{"formula": "Mo1 P3", "sg": "Pnma, no. 62", "xc": "r²SCAN, at 300 K with vibrations", "equilibrium volume at 300 K (r2SCAN + phonons) [Å3/atom]": 16.28}
{"formula": "Be1 O7 Si2 Yb2", "sg": "P-421m, no. 113", "xc": "r²SCAN, at 300 K with vibrations", "equilibrium volume at 300 K (r2SCAN + phonons) [Å3/atom]": 11.69}
{"formula": "Ca2 Si1", "sg": "Fm-3m, no. 225", "xc": "r²SCAN, at 300 K with vibrations", "equilibrium volume at 300 K (r2SCAN + phonons) [Å3/atom]": 31.01}
{"formula": "Cr1 Ho2 O6", "sg": "C2/c, no. 15", "xc": "r²SCAN, at 300 K with vibrations", "equilibrium volume at 300 K (r2SCAN + phonons) [Å3/atom]": 12.16}